Calculated properties

When ordered Hf0.75Ti0.25O2 in #2 is calculated with r²SCAN, the bulk modulus B is 191 GPa.

When In2GaNAs2 in #119 is calculated with GGA-PBEsol, the bulk modulus B is 78 GPa.

We ran r²SCAN on V5Mn3 in #123 and found that its bulk modulus B is 76 GPa.

We ran r²SCAN+rVV10 on Ba2Ca2P2O in #139 and found that its bulk modulus B is 55 GPa.

When AgHg2InSeS3 in Cm is calculated with MACE-MPA-0+D3(BJ) (machine-learned potential), the bulk modulus B is 52 GPa.

When TaVW6 in Cmmm is calculated with r²SCAN, the bulk modulus B is 289 GPa.

When Bi8Te9 in R-3m is calculated with r²SCAN+rVV10, the bulk modulus B is 32 GPa.

When Pd4Ni5 in I4/mmm is calculated with PET-OMat-S (machine-learned potential), the bulk modulus B is 179 GPa.

We ran r²SCAN+rVV10 on Ba2CuAuSb2 in P-6m2 and found that its bulk modulus B is 52 GPa.

We ran r²SCAN on VMnC in #129 and found that its bulk modulus B is 143 GPa.

We ran r²SCAN+U+rVV10 on InCrF6 in #12 and found that its bulk modulus B is 58 GPa.

When triclinic copper(II) tungstate is calculated with rVV10, the bulk modulus B is 109 GPa. When it is measured, the bulk modulus is 139 GPa.